tetragonal Ti4FeCd in P4/mmm, No. 123 / PBEsol / volume of the conventional unit cell 94.07 Å³ / number of atoms in the cell 6
monoclinic WTaGe2Si2 in Cm, No. 8 / PBEsol / cell volume V (Z = 2) 175.4 Å³
rhombohedral PbTl2Se2O8 in R-3m, No. 166 / HSE06 / unit cell volume (hexagonal axes, 39 atoms) 676.9 Å³
TiNbVW in F-43m / HSE06 / cell volume 252.3 Å³ / number of formula units Z 4
tetragonal Hf2Co3NiSi4 in P-4m2, No. 115 / LDA / volume of the unit cell 127.1 Å³ / number of formula units Z 1
monoclinic Ta3NbAs3P in C2, No. 5 / PBE / unit cell volume 275.4 Å³ / number of formula units Z 2
NbCoSi in Pnma / r2SCAN / unit cell volume (Z = 4) 158.2 Å³
orthorhombic VWN2 in Pmm2, No. 25 / PET-OMat-S (machine-learned potential) / unit cell volume 38.14 Å³ / number of formula units Z 1 / volume per atom 9.534 Å³
CsBaBi in P4/nmm / r2SCAN+rVV10 / unit cell volume 322.6 Å³ / number of atoms in the cell 6 / volume per atom 53.77 Å³
monoclinic Sc2InN3 in C2/m, No. 12 / CHGNet 0.3.0+D3(BJ) (machine-learned potential) / conventional cell volume (Z = 4) 277.8 Å³
trigonal Ce2O2Se in P-3m1, No. 164 / r2SCAN (remark: doubtful: the cell isn't fully relaxed) / unit cell volume (Z = 1) 98.11 Å³
Ba4Co6SeO16 in Fmm2 / PBE+U / volume of the conventional unit cell 1981 Å³ / number of formula units Z 4 / volume per atom 18.34 Å³
orthorhombic ordered SnMgS1.5Se0.5 in Pmm2, No. 25 / HISS+SOC / unit-cell volume (8 atoms) 229.3 Å³
tetragonal Nb4MnRh5 in P4/mmm, No. 123 / r2SCAN / volume of the conventional unit cell (10 atoms) 153.1 Å³ / volume per atom 15.31 Å³
orthorhombic CaHfS3 in Pnma, No. 62 / r2SCAN / volume of the unit cell 437.2 Å³ / number of formula units Z 4
orthorhombic PNS in P212121, No. 19 / r2SCAN+D4 / cell volume V (Z = 4) 199.4 Å³